GGA-PBEsol gives ZnCo4 (I4/m, no. 87) (under 16 GPa) a theoretical band-gap energy of 0.0 eV. r²SCAN predicts that ZnLaSbO (R-3m, no. 166) has a distance between the nearest lanthanum and oxygen atoms of 2.31 Å and a distance between the nearest zinc and antimony atoms of 2.62 Å. PET-OMAD-S (machine-learned potential) predicts that AlGa2As3 (I-4m2, no. 119) (-1% (001) biaxial strain) has a lattice thermal conductivity (κ_xx + κ_yy + κ_zz)/3 at 300 K of 26.20 W/m-K, a κ_ph(300 K) perpendicular to the c axis of 27.99 W/m-K and an orientation-averaged phonon thermal conductivity at 300 K for isotopically pure material of 26.52 W/m-K. r2SCAN + SOC predicts that free holes in Bi2CaBa2 (Cmc21, no. 36) (remark: The undoped crystal's own electrons and holes change the coefficient by 10 μV/K or more up to 10¹⁸ per cm³ at 900 K, and the second set's often at heavier doping and lower temperature too. Those values hang on the gap, and on giving electrons and holes the same relaxation time. r2SCAN usually makes a gap too narrow) has a Seebeck coefficient at 900 K and a carrier concentration of 1e+18 cm⁻³ of 210 μV K⁻¹, a Seebeck coefficient at 900 K and a carrier concentration of 1e+19 cm⁻³ of 435 μV K⁻¹, a Seebeck coefficient at 900 K and a carrier concentration of 1e+20 cm⁻³ of 250 μV K⁻¹ and a Seebeck coefficient at 900 K and a carrier concentration of 1e+21 cm⁻³ of 87 μV K⁻¹. r2SCAN+U gives LiMnF5 (Pmmn) a magnetic ordering temperature in the mean-field approximation of 37 K and a Curie–Weiss temperature of -38 K. As measured, LiMnF5 (phase not stated) has a Curie-Weiss temperature of -10 K. r²SCAN predicts that IrZr (Cmcm, no. 63) has a lightness (L*) of 77, a CIELAB a* of 1, a b* value of 3 and a C*_ab of 3. r²SCAN gives CoFe3 (Cmmm, no. 65) a Fermi-level DOS projected onto Fe 3d orbitals (per eV per Fe atom) of 0.34 and a Fermi-level DOS projected onto Co 3d orbitals (per eV per Co atom) of 0.22. MACE-MPA-0 (machine-learned potential) predicts that CsNaZn3O4 (Cm) has a lowest zone-centre optic mode frequency (negative when imaginary) of 71.53 cm⁻¹. r2SCAN with HSE06 band edges predicts that a Cl dopant on an O site (ClO) in CsSmC2O6 (C2/c, no. 15) (site (0.09, 0.38, 0.1), multiplicity 8, Wyckoff letter f) has a ZPL (h⁺ capture at q = 0) of 3.35 eV, a lattice relaxation energy for hole capture by the 0 charge state of 2.54 eV, an average vibrational quantum for hole capture by a center of charge 0 of 71 meV and a ΔE_b (classical, nonradiative hole capture, q = 0) of 0.07 eV. r2SCAN+rVV10 predicts that the single-layer PtTe2/Sb(0001) interface has an unrelaxed work of adhesion of 0.310 J m⁻², a sheet-to-surface distance of 3.18 Å, a work function Φ of the contact of 4.36 eV and a vacuum level (VL) shift due to the added sheet of -0.0496 eV. r²SCAN predicts that InFe2Hf3 (P4/mmm, no. 123) has a magnetization of 0.17 T and a spin polarization P at the Fermi energy of 6 %. PET-OMat-S (machine-learned potential) predicts that Pd2Si3 (P63/mmc, no. 194) (ε_[0001] = +1.2%, uniaxial) has an average volume per atom of 16 Å³/atom. r2SCAN + SOC gives BaAgBiSe3 (P21/m) (remark: The undoped crystal's own electrons and holes change the coefficient by 10 μV/K or more up to 10¹⁸ per cm³ at 600 K and up to 10¹⁹ at 900 K, and the second set's often at heavier doping and lower temperature too. Those values, of which some even have their sign reversed, hang on the gap, and on giving electrons and holes the same relaxation time. r2SCAN usually makes a gap too narrow. HSE06 gives these bands a gap of 1.00 eV) an intrinsic Seebeck coefficient at 600 K of -342 μV K⁻¹ and an intrinsic Seebeck coefficient at 900 K of -242 μV K⁻¹. optB86b-vdW gives ZnPtHfMg (F-43m, no. 216) (+1.5% (001) biaxial strain) a theoretical band-gap energy of 0.0 eV. GGA-PBEsol gives Sr2Rh2GeSi (P4mm) (-3% biaxial strain in the (001) plane, other dimensions held) an electronic density of states near the Fermi level (within about 0.2 eV) of 0.521 states/eV per atom and an avg. in-plane stress (+ = tension) of -5.894 GPa. PET-OMat-S (machine-learned potential) predicts that Hf2ZrCN2 (I4mm) has a single-crystal elastic constant C44 of 132.6 GPa, a Voigt-Reuss-Hill Poisson ratio ν_VRH of 0.236, a polycrystalline longitudinal sound velocity of 6.337 km/s, an isotropic aggregate V_S of 3.726 km/s and a Θ_D (elastic) of 535.3 K.